Computed values

## monoclinic ordered NiGe0.5Si0.5 (P2_1/m)
DFT-r2SCAN results
Fermi-level DOS projected onto Ni 3d orbitals (per eV per Ni atom): 0.28
Fermi-level DOS projected onto Ge 4s orbitals (per eV per Ge atom): 0.054
Fermi-level DOS projected onto Ge 4p orbitals (per eV per Ge atom): 0.19
Fermi-level DOS projected onto Si 3p orbitals (per eV per Si atom): 0.18

## monoclinic MnYTe3 (P2_1/m)
r²SCAN+rVV10 results
maximum phonon wavenumber: 205 cm⁻¹
mean vibrational frequency: 109 cm⁻¹
ΘD from the first moment of the phonon DOS: 209 K
widest gap in the phonon density of states: 26 cm⁻¹
ZPE: 20.3 meV atom⁻¹
isochoric specific heat capacity (298 K): 0.231 J/(g K)

## orthorhombic CuRhGe2 (Pmc2_1)
DFT-r2SCAN results
calculated Eg: 0.00 eV

## monoclinic ordered Hg0.5Cd0.5O (C2/m)
DFT-r2SCAN results
formation energy: -0.85 eV atom⁻¹